| Formula | Symmetry | measured | Theory | Remark | Result |
|---|---|---|---|---|---|
| Na2TeO4 | Cmcm | Na2TeO4 (orthorhombic, Pbcn): density 4.28 g/cm³ (measured density) | PBEsol | - | ρ_calc 3.632 g/cm³; average nearest-neighbour interatomic distance 1.970 angstrom; a-axis lattice constant 6.240 angstrom; unit-cell parameter b 9.707 angstrom; length of lattice vector c 7.173 angstrom; average nearest-neighbor distance at the 4-coordinate Te site 1.837 angstrom |
| double perovskite Sr2NdTaO6 | - | - | r2SCAN | - | ρ_calc 6.70 g/cm³; decomposition energy ΔE_d (compound minus competing phases) -7 meV/atom |
| La3Ru7 | P321 | - | r2SCAN | - | ρ_calc 9.26 g/cm³; decomposition energy ΔE_d (compound minus competing phases) 73 meV/atom; atomization energy per atom 5.66 eV atom⁻¹; D(E_F) 0.69 per eV per atom |
| amorphous Hf79Y21 oxide | - | - | r²SCAN+rVV10 | a learned potential made the glass | volumetric mass density 8.587 g/cm³; Young's modulus E 148.742 GPa; mean cationic coordination number ⟨CN⟩ 6.440; mean bond length 2.156 angstrom; E_form -3.775 eV atom⁻¹ |
| MgZrPdHg | F-43m | - | PBEsol | - | ρ_calc 9.479 g/cm³; average nearest-neighbour interatomic distance 2.886 angstrom; a-axis lattice constant 6.665 angstrom; average nearest-neighbor distance at the 8-coordinate Hg site 2.886 angstrom |
| GaNb4N3 | P6_3/mmc | - | r2SCAN | - | ρ_calc 8.09 g/cm³; decomposition energy ΔE_d (compound minus competing phases) 170 meV/atom; atomization energy per atom 6.31 eV atom⁻¹; D(E_F) 0.37 per eV per atom |
| ScHf2Ga3 | Amm2 | - | r2SCAN | - | ρ_calc 8.96 g/cm³; decomposition energy ΔE_d (compound minus competing phases) 17 meV/atom; atomization energy per atom 4.83 eV atom⁻¹; D(E_F) 0.57 per eV per atom |
| RbBaSbCl6 | P312 | - | HSE06 | - | ρ_calc 2.675 g/cm³; average nearest-neighbour interatomic distance 2.792 angstrom; a-axis lattice constant 7.579 angstrom; length of lattice vector c 6.953 angstrom; average nearest-neighbor distance at the 6-coordinate Ba site 3.061 angstrom |